With LDA, we obtain for CrPO<sub>5</sub> (P4/n) a magnetic moment of 1.00 μB/formula unit.
With HSE06, we obtain for KFeAgF<sub>6</sub> (C2) (remark: another spin order may be lower) a magnetic moment of 4.00 μB/formula unit.
With r2SCAN, we obtain for Y<sub>2</sub>Ru<sub>2</sub>Al (Immm) a magnetic moment of 0.00 μB/formula unit.
With r2SCAN+rVV10, we obtain for FePt<sub>2</sub>Ni (P4/mmm) a magnetic moment of 5.13 μB/formula unit.
Calculations on Mn<sub>2</sub>Zn<sub>2</sub>OF<sub>6</sub> (Fd-3m) with PBE+U yield a magnetic moment of 0.00 μB/formula unit.
With r2SCAN+U, we obtain for Rb<sub>2</sub>CoV<sub>2</sub>O<sub>7</sub> (P-42<sub>1</sub>m) a magnetic moment of 3.0 μB/formula unit.
Calculations on RbVWBr<sub>6</sub> (P3m1) with r2SCAN+U+rVV10 yield a magnetic moment of 0.00 μB/formula unit.
With r2SCAN+U, we obtain for BaCu(SeO<sub>4</sub>)<sub>2</sub> (P-1) a magnetic moment of 1.00 μB/formula unit.